When TlCdCrF6 in Imma is calculated with r2SCAN+U, the ΔE_hull is 29 meV per atom, the density is 5.78 g/cm^3 and the formation energy with SOC is -2.601 eV atom⁻¹. We ran r2SCAN+rVV10 on C16H16NOP in P21 and found that its ΔE_hull is 208 meV per atom, its E_coh is 4.97 eV atom⁻¹ and its density is 1.33 g/cm^3. When Cs3Dy3PaS8 in R-3m is calculated with r2SCAN+rVV10 (remark: 4f levels left out), the ΔE_hull is 2 meV per atom, the density is 4.98 g/cm^3, the total magnetic moment μ_tot excluding 4f electrons is 0.00 μB per formula unit and the formation energy with SOC is -2.117 eV atom⁻¹. When Fr3Ca2I2Cl5 in I4/mmm is calculated with r2SCAN+rVV10, the ΔE_hull is 0.0 meV per atom, the density is 4.44 g/cm^3 and the formation energy with SOC is -2.402 eV atom⁻¹. We ran r2SCAN+U+rVV10 on AgCrBr4 in P2/m and found that its ΔE_hull is 54 meV per atom and its density is 5.04 g/cm^3. When LiBF4·H2O in Pnna is calculated with r2SCAN meta-GGA, the ΔE_hull is 0.0 meV per atom, the E_coh is 4.57 eV atom⁻¹ and the density is 2.21 g/cm^3. We ran r2SCAN meta-GGA on SrMg2ZnF8 in Cmmm and found that its ΔE_hull is 92 meV per atom, its E_coh is 4.68 eV atom⁻¹ and its density is 3.78 g/cm^3. When C5H7BrO2Pd in P-1 is calculated with r2SCAN+rVV10, the ΔE_hull is 204 meV per atom, the E_coh is 4.46 eV atom⁻¹ and the density is 2.72 g/cm^3.